Simulation summary

We ran PBEsol on CoNb (space group Pm-3m) and found that its net moment is 1.69 μB/formula unit.
We ran r2SCAN+rVV10 on BiGa₂As (space group I4̄2d) and found that its net moment is 0.00 μB/formula unit.
When CsCl-type AlFe is calculated with PBEsol (remark: other calculations of this phase find no net moment), the net moment is 0.71 μB/formula unit.
We ran r²SCAN on CuBi₂O₄ (space group I4cm) and found that its net moment is 0.00 μB/formula unit.